{"compound": "LiGeBO4", "space_group": "I-4", "system": "holes", "method": "r2SCAN + SOC", "maximum PF/τ at 300 K [×10¹⁰ W/(m K² s)]": 31, "maximum PF/τ at 600 K [×10¹⁰ W/(m K² s)]": 38, "maximum PF/τ at 900 K [×10¹⁰ W/(m K² s)]": 38}
{"compound": "RbCaBr3 (rubidium calcium tribromide)", "space_group": "Pnma", "system": "mobile electrons", "method": "r2SCAN + SOC", "peak thermoelectric power factor per relaxation time at 300 K for a thermopower magnitude of 100 μV/K or more [×10¹⁰ W/(m K² s)]": 2.3}
{"compound": "double perovskite Ba2DySbO6", "system": "mobile electrons", "method": "HSE06", "maximum PF/τ at 300 K [×10¹⁰ W/(m K² s)]": 5.7, "maximum PF/τ at 600 K [×10¹⁰ W/(m K² s)]": 20, "maximum PF/τ at 900 K [×10¹⁰ W/(m K² s)]": 41}
{"compound": "Al2Se2S", "space_group": "Imm2", "system": "mobile electrons", "method": "r2SCAN + SOC", "peak thermoelectric power factor per relaxation time at 300 K for a thermopower magnitude of 100 μV/K or more [×10¹⁰ W/(m K² s)]": 6.8, "peak thermoelectric power factor per relaxation time at 600 K for a thermopower magnitude of 100 μV/K or more [×10¹⁰ W/(m K² s)]": 23}
{"compound": "ErCuPb", "space_group": "P63mc", "system": "mobile electrons", "method": "HSE06", "maximum PF/τ at 300 K [×10¹⁰ W/(m K² s)]": 1.5, "maximum PF/τ at 600 K [×10¹⁰ W/(m K² s)]": 5.8, "maximum PF/τ at 900 K [×10¹⁰ W/(m K² s)]": 12}
{"compound": "BaAgTeF", "space_group": "P4/nmm", "system": "mobile electrons", "method": "HSE06 + SOC", "peak thermoelectric power factor per relaxation time at 300 K for a thermopower magnitude of 100 μV/K or more [×10¹⁰ W/(m K² s)]": 2.2, "peak thermoelectric power factor per relaxation time at 600 K for a thermopower magnitude of 100 μV/K or more [×10¹⁰ W/(m K² s)]": 7.5, "peak thermoelectric power factor per relaxation time at 900 K for a thermopower magnitude of 100 μV/K or more [×10¹⁰ W/(m K² s)]": 28}
{"compound": "Pb3Zn3(TeO6)(PO4)2", "space_group": "P321", "system": "hole carriers", "method": "r2SCAN + SOC", "remark": "The holes are so heavy that they may hop rather than move in bands, which the calculation assumes", "maximum PF/τ at 300 K [×10¹⁰ W/(m K² s)]": 9.3, "maximum PF/τ at 600 K [×10¹⁰ W/(m K² s)]": 11, "maximum PF/τ at 900 K [×10¹⁰ W/(m K² s)]": 11}
{"compound": "Sr3Cu2Sc2O5S2", "space_group": "I4/mmm", "system": "mobile electrons", "method": "r2SCAN + SOC", "maximum PF/τ at 300 K [×10¹⁰ W/(m K² s)]": 2.5, "maximum PF/τ at 600 K [×10¹⁰ W/(m K² s)]": 7.6, "maximum PF/τ at 900 K [×10¹⁰ W/(m K² s)]": 18}
{"compound": "Li2O2 (dilithium peroxide)", "space_group": "Immm", "system": "hole carriers", "method": "HSE06 + SOC", "maximum PF/τ at 300 K [×10¹⁰ W/(m K² s)]": 7.6, "maximum PF/τ at 600 K [×10¹⁰ W/(m K² s)]": 25, "maximum PF/τ at 900 K [×10¹⁰ W/(m K² s)]": 47}
{"compound": "Ga2Te3", "space_group": "Cc", "system": "holes", "method": "HSE06 + SOC", "maximum PF/τ at 300 K [×10¹⁰ W/(m K² s)]": 4.4, "maximum PF/τ at 600 K [×10¹⁰ W/(m K² s)]": 14, "maximum PF/τ at 900 K [×10¹⁰ W/(m K² s)]": 24}
{"compound": "InAlSb2", "space_group": "I-42d", "system": "electrons", "method": "r2SCAN + SOC", "remark": "The undoped crystal's own electrons and holes change the coefficient by 10 μV/K or more up to 10¹⁸ per cm³ at 900 K, and the second set's often at heavier doping and lower temperature too. Those values hang on the gap, and on giving electrons and holes the same relaxation time. r2SCAN usually makes a gap too narrow. HSE06 gives these bands a gap of 1.15 eV", "peak thermoelectric power factor per relaxation time at 300 K for a thermopower magnitude of 100 μV/K or more [×10¹⁰ W/(m K² s)]": 13, "peak thermoelectric power factor per relaxation time at 600 K for a thermopower magnitude of 100 μV/K or more [×10¹⁰ W/(m K² s)]": 52}
{"compound": "NaZnAs", "space_group": "P4/nmm", "system": "holes", "method": "r2SCAN + SOC", "remark": "The undoped crystal's own electrons and holes change the coefficient by 10 μV/K or more up to 10¹⁸ per cm³ at 900 K, and the second set's often at heavier doping and lower temperature too. Those values hang on the gap, and on giving electrons and holes the same relaxation time. r2SCAN usually makes a gap too narrow", "maximum PF/τ at 300 K [×10¹⁰ W/(m K² s)]": 19, "maximum PF/τ at 600 K [×10¹⁰ W/(m K² s)]": 54, "maximum PF/τ at 900 K [×10¹⁰ W/(m K² s)]": 85}
{"compound": "Ba2HfO4", "space_group": "I4/mmm", "system": "hole carriers", "method": "HSE06 + SOC", "maximum PF/τ at 300 K [×10¹⁰ W/(m K² s)]": 21, "maximum PF/τ at 600 K [×10¹⁰ W/(m K² s)]": 42, "maximum PF/τ at 900 K [×10¹⁰ W/(m K² s)]": 50}
{"compound": "BaSr(SeO4)2", "space_group": "R-3", "system": "hole carriers", "method": "r2SCAN + SOC", "remark": "The holes are so heavy that they may hop rather than move in bands, which the calculation assumes", "maximum PF/τ at 300 K [×10¹⁰ W/(m K² s)]": 14, "maximum PF/τ at 600 K [×10¹⁰ W/(m K² s)]": 17, "maximum PF/τ at 900 K [×10¹⁰ W/(m K² s)]": 16}
{"compound": "Cd3ZnO4", "space_group": "Pmn21", "system": "mobile electrons", "method": "r2SCAN + SOC", "remark": "The undoped crystal's own electrons and holes change the coefficient by 10 μV/K or more up to 10¹⁸ per cm³ at 600 K and up to 10¹⁹ at 900 K, and the second set's often at heavier doping and lower temperature too. Those values hang on the gap, and on giving electrons and holes the same relaxation time. r2SCAN usually makes a gap too narrow. HSE06 gives these bands a gap of 1.29 eV", "maximum PF/τ at 300 K [×10¹⁰ W/(m K² s)]": 1.0, "maximum PF/τ at 600 K [×10¹⁰ W/(m K² s)]": 3.0, "maximum PF/τ at 900 K [×10¹⁰ W/(m K² s)]": 6.0}
{"compound": "Ca2AuN", "space_group": "Cmcm", "system": "hole carriers", "method": "r2SCAN + SOC", "remark": "The undoped crystal's own electrons and holes change the coefficient by 10 μV/K or more up to 10²⁰ per cm³ at 300 K, up to 10²⁰ at 600 K and up to 10²¹ at 900 K, and the second set's often at heavier doping and lower temperature too. Those values, of which some even have their sign reversed, hang on the overlap, and on giving electrons and holes the same relaxation time. r2SCAN can close a real gap. HSE06 gives these bands no gap", "maximum PF/τ at 600 K [×10¹⁰ W/(m K² s)]": 17, "maximum PF/τ at 900 K [×10¹⁰ W/(m K² s)]": 9.7}
{"compound": "SrCaMgP2", "space_group": "Cmc21", "system": "mobile electrons", "method": "HSE06 + SOC", "maximum PF/τ at 300 K [×10¹⁰ W/(m K² s)]": 3.7, "maximum PF/τ at 600 K [×10¹⁰ W/(m K² s)]": 11, "maximum PF/τ at 900 K [×10¹⁰ W/(m K² s)]": 22}
{"compound": "SrV2O6 (strontium metavanadate)", "space_group": "Pnma", "system": "mobile electrons", "method": "r2SCAN + SOC", "remark": "The electrons are so heavy that they may hop rather than move in bands, which the calculation assumes", "maximum PF/τ at 300 K [×10¹⁰ W/(m K² s)]": 15, "maximum PF/τ at 600 K [×10¹⁰ W/(m K² s)]": 24, "maximum PF/τ at 900 K [×10¹⁰ W/(m K² s)]": 26}
{"compound": "stannite Cu2HgSiTe4", "space_group": "I-42m", "system": "hole carriers", "method": "r2SCAN + SOC", "remark": "The undoped crystal's own electrons and holes change the coefficient by 10 μV/K or more up to 10¹⁸ per cm³ at 300 K, up to 10¹⁹ at 600 K and up to 10²⁰ at 900 K, and the second set's often at heavier doping and lower temperature too. Those values, of which some even have their sign reversed, hang on the gap, and on giving electrons and holes the same relaxation time. r2SCAN usually makes a gap too narrow. HSE06 gives these bands a gap of 0.65 eV", "peak thermoelectric power factor per relaxation time at 300 K for a thermopower magnitude of 100 μV/K or more [×10¹⁰ W/(m K² s)]": 4.9, "peak thermoelectric power factor per relaxation time at 600 K for a thermopower magnitude of 100 μV/K or more [×10¹⁰ W/(m K² s)]": 17}
{"compound": "SrP2", "space_group": "P21/c", "system": "mobile electrons", "method": "HSE06 + SOC", "peak thermoelectric power factor per relaxation time at 300 K for a thermopower magnitude of 100 μV/K or more [×10¹⁰ W/(m K² s)]": 3.5, "peak thermoelectric power factor per relaxation time at 600 K for a thermopower magnitude of 100 μV/K or more [×10¹⁰ W/(m K² s)]": 15}
{"compound": "InAsTe3", "space_group": "P21/m", "system": "mobile electrons", "method": "HSE06 + SOC", "peak thermoelectric power factor per relaxation time at 300 K for a thermopower magnitude of 100 μV/K or more [×10¹⁰ W/(m K² s)]": 2.5, "peak thermoelectric power factor per relaxation time at 600 K for a thermopower magnitude of 100 μV/K or more [×10¹⁰ W/(m K² s)]": 16, "peak thermoelectric power factor per relaxation time at 900 K for a thermopower magnitude of 100 μV/K or more [×10¹⁰ W/(m K² s)]": 46}
{"compound": "Ca2Bi2Se5", "space_group": "P-3m1", "system": "holes", "method": "r2SCAN + SOC", "remark": "The undoped crystal's own electrons and holes change the coefficient by 10 μV/K or more up to 10¹⁸ per cm³ at 600 K and up to 10¹⁹ at 900 K, and the second set's often at heavier doping and lower temperature too. Those values, of which some even have their sign reversed, hang on the gap, and on giving electrons and holes the same relaxation time. r2SCAN usually makes a gap too narrow. HSE06 gives these bands a gap of 0.72 eV", "maximum PF/τ at 300 K [×10¹⁰ W/(m K² s)]": 2.5, "maximum PF/τ at 600 K [×10¹⁰ W/(m K² s)]": 4.7}
{"compound": "ScInSe2", "space_group": "R3m", "system": "hole carriers", "method": "r2SCAN + SOC", "remark": "The undoped crystal's own electrons and holes change the coefficient by 10 μV/K or more up to 10¹⁹ per cm³ at 300 K, up to 10¹⁹ at 600 K and up to 10²⁰ at 900 K, and the second set's often at heavier doping and lower temperature too. Those values, of which some even have their sign reversed, hang on the gap, and on giving electrons and holes the same relaxation time. r2SCAN usually makes a gap too narrow. HSE06 gives these bands a gap of 0.36 eV", "peak thermoelectric power factor per relaxation time at 600 K for a thermopower magnitude of 100 μV/K or more [×10¹⁰ W/(m K² s)]": 5.3}
{"compound": "TlTbSe2", "space_group": "R-3m", "system": "mobile electrons", "method": "HSE06", "maximum PF/τ at 300 K [×10¹⁰ W/(m K² s)]": 28, "maximum PF/τ at 600 K [×10¹⁰ W/(m K² s)]": 68, "maximum PF/τ at 900 K [×10¹⁰ W/(m K² s)]": 110}